Calculated properties

Formula & Symmetry & Functional & Unit-cell volume [Å³] & Number of atoms in the cell \\
\hline
AlCd3Cu8MoS4Se12Sn3 & #6 & r2SCAN meta-GGA & 738.2 & 32 \\